Simulation summary

[r2SCAN] Rb3Au7 (space group #65): width of the photon-energy range with indefinite permittivity = 0.13 eV, chroma C* = 10, L* = 67, CIELAB a* = 0.00, b* (yellowness/blueness) = -10, lowest plasma energy ħω_p over all polarisations = 2.51 eV
[r2SCAN] MgZn2-type BaMg2: width of the photon-energy range with indefinite permittivity = 0.00 eV, chroma C* = 3, L* = 82, CIELAB a* = 3, b* (yellowness/blueness) = 2, lowest plasma energy ħω_p over all polarisations = 1.96 eV
[r2SCAN] Zr3CTe (space group #63): width of the photon-energy range with indefinite permittivity = 0.00 eV, chroma C* = 8, L* = 75, CIELAB a* = 3, b* (yellowness/blueness) = 8, lowest plasma energy ħω_p over all polarisations = 2.00 eV
[r2SCAN] Pd3SnPo (space group P-6m2): width of the photon-energy range with indefinite permittivity = 0.00 eV, chroma C* = 7, L* = 78, CIELAB a* = 7, b* (yellowness/blueness) = 1, lowest plasma energy ħω_p over all polarisations = 5.08 eV
[r2SCAN] MgAg8Sb (space group #83): width of the photon-energy range with indefinite permittivity = 0.00 eV, chroma C* = 5, L* = 89, CIELAB a* = -1, b* (yellowness/blueness) = 5, lowest plasma energy ħω_p over all polarisations = 5.55 eV
[r2SCAN] YCu2Al (space group Fm-3m): width of the photon-energy range with indefinite permittivity = 0.00 eV, chroma C* = 2, L* = 74, CIELAB a* = 0.00, b* (yellowness/blueness) = 2, lowest plasma energy ħω_p over all polarisations = 4.98 eV
[r2SCAN] ScPtGa (space group #62): width of the photon-energy range with indefinite permittivity = 0.00 eV, chroma C* = 2, L* = 72, CIELAB a* = 2, b* (yellowness/blueness) = 0.00, lowest plasma energy ħω_p over all polarisations = 3.72 eV
[r2SCAN] K2MgPd2 (space group #129): width of the photon-energy range with indefinite permittivity = 0.00 eV, chroma C* = 8, L* = 78, CIELAB a* = 0.00, b* (yellowness/blueness) = 8, lowest plasma energy ħω_p over all polarisations = 1.90 eV
[r2SCAN] B20 cobalt monosilicide: width of the photon-energy range with indefinite permittivity = 0.00 eV, chroma C* = 3, L* = 72, CIELAB a* = -3, b* (yellowness/blueness) = 1, solar absorptivity of a planar surface = 54 %
[r2SCAN+rVV10] CsCuZrTe3 (space group #63): width of the photon-energy range with indefinite permittivity = 0.00 eV, chroma C* = 15, L* = 68, CIELAB a* = -3, b* (yellowness/blueness) = 15, solar absorptivity of a planar surface = 66 %
[r2SCAN] LiMgPt2Sb2 (space group I-42d): width of the photon-energy range with indefinite permittivity = 0.00 eV, chroma C* = 56, L* = 84, CIELAB a* = 2, b* (yellowness/blueness) = 56, lowest plasma energy ħω_p over all polarisations = 6.22 eV
[r2SCAN] Ba2Ni2S (space group P63/mmc): width of the photon-energy range with indefinite permittivity = 0.00 eV, chroma C* = 4, L* = 65, CIELAB a* = 1, b* (yellowness/blueness) = -4, solar absorptivity of a planar surface = 60 %
[r2SCAN+rVV10] Pt3ZnAl5 (space group I-4m2): width of the photon-energy range with indefinite permittivity = 0.00 eV, chroma C* = 15, L* = 93, CIELAB a* = -4, b* (yellowness/blueness) = 14, lowest plasma energy ħω_p over all polarisations = 6.70 eV
[r2SCAN] CaNiAs (space group #109): width of the photon-energy range with indefinite permittivity = 0.00 eV, chroma C* = 14, L* = 77, CIELAB a* = 0.00, b* (yellowness/blueness) = 14, lowest plasma energy ħω_p over all polarisations = 3.77 eV
[r2SCAN] SrPtIn2 (space group #63): width of the photon-energy range with indefinite permittivity = 0.00 eV, chroma C* = 5, L* = 76, CIELAB a* = 3, b* (yellowness/blueness) = -4, lowest plasma energy ħω_p over all polarisations = 3.42 eV
[r2SCAN+rVV10] CaPtP (space group #26): width of the photon-energy range with indefinite permittivity = 0.00 eV, chroma C* = 1, L* = 73, CIELAB a* = 1, b* (yellowness/blueness) = 1, solar absorptivity of a planar surface = 56 %
[r2SCAN] half-Heusler TiNiSb: width of the photon-energy range with indefinite permittivity = 0.00 eV, chroma C* = 4, L* = 74, CIELAB a* = -2, b* (yellowness/blueness) = -3, lowest plasma energy ħω_p over all polarisations = 1.89 eV
[r2SCAN+rVV10] BaPt2Bi2 (space group #11): width of the photon-energy range with indefinite permittivity = 0.00 eV, chroma C* = 6, L* = 72, CIELAB a* = 4, b* (yellowness/blueness) = 4, lowest plasma energy ħω_p over all polarisations = 2.52 eV
[r2SCAN+rVV10] SnSbTe4 (space group #164): width of the photon-energy range with indefinite permittivity = 0.00 eV, chroma C* = 2, L* = 87, CIELAB a* = -1, b* (yellowness/blueness) = -2, solar absorptivity of a planar surface = 32 %
[r2SCAN] CaMg2Au (space group #62): width of the photon-energy range with indefinite permittivity = 0.00 eV, chroma C* = 1, L* = 89, CIELAB a* = 1, b* (yellowness/blueness) = 0.00, lowest plasma energy ħω_p over all polarisations = 2.51 eV
[r2SCAN] Ca2In5Si (space group #123): width of the photon-energy range with indefinite permittivity = 0.00 eV, chroma C* = 1, L* = 92, CIELAB a* = 0.00, b* (yellowness/blueness) = 1, lowest plasma energy ħω_p over all polarisations = 6.99 eV
[r2SCAN] CuBi (space group #51): width of the photon-energy range with indefinite permittivity = 0.00 eV, chroma C* = 3, L* = 81, CIELAB a* = 2, b* (yellowness/blueness) = -2, lowest plasma energy ħω_p over all polarisations = 2.33 eV
[r2SCAN+rVV10] Zr2Rh (space group #140): width of the photon-energy range with indefinite permittivity = 0.00 eV, chroma C* = 6, L* = 81, CIELAB a* = -2, b* (yellowness/blueness) = 5, lowest plasma energy ħω_p over all polarisations = 3.64 eV
[r2SCAN] Ti3IrC2 (space group #194): width of the photon-energy range with indefinite permittivity = 0.00 eV, chroma C* = 12, L* = 79, CIELAB a* = -1, b* (yellowness/blueness) = 12, lowest plasma energy ħω_p over all polarisations = 2.71 eV